Calculated properties

[DFT-LDA] L12 ScAl3: conventional cell volume (Z = 1) = 65.38 Å³
[r²SCAN-L] tetragonal BaC2: conventional cell volume = 136.5 Å³, number of atoms in the cell = 6